{"formula": "Na2Sr2Ti9V2TcO28", "sg": "R-3", "xc": "r2SCAN+U", "magnetic moment [μB/formula unit]": 0.00}